Calculated properties

r²SCAN run on monoclinic Cu2HgSe3SnTe (space group Cm) finished: mass density = 6.467 g cm⁻³, mean nearest-neighbour distance = 2.496 angstrom, a = 8.439 angstrom, lattice constant b = 8.428 angstrom, unit-cell edge length c = 7.186 angstrom, lattice angle β of the conventional cell = 125.4 °
r²SCAN run on Ba2LuBiO6 (space group P4/mmm), P4/mmm order with 33% unlike pairs finished: mass density = 7.941 g cm⁻³, mean nearest-neighbour distance = 2.275 angstrom
r2SCAN+rVV10 run on melt-quenched amorphous Sb0.26Te0.58Se0.16 (remark: a learned potential made the glass) finished: ρ = 5.733 g cm⁻³, elastic modulus = 21.272 GPa, average atomic coordination = 2.497, bond length (mean) = 2.824 angstrom, formation energy E_f = -0.010 eV atom⁻¹
r2SCAN+rVV10 run on melt-quenched amorphous Zr0.61Al0.39O1.8 (remark: a learned potential made the glass) finished: ρ = 4.78 g cm⁻³